DFT results

According to HSE06, HgPu(SO4)2 (C2/m) has a computed spin-resolved band gap (one channel) of 4.21 eV. According to HSE06, Ga2Al3O8 (C2/m) has a computed spin-resolved band gap (one channel) of 5.97 eV. At the HSE06 level, Pa4PuO10 (R-3m) shows a computed spin-resolved band gap (one channel) of 5.67 eV. According to HSE06, CaIn(PO4)2 (C2/m) has a computed spin-resolved band gap (one channel) of 6.07 eV. At the HSE06 level, EuGd4N5 (I4/mmm) shows a computed spin-resolved band gap (one channel) of 1.78 eV.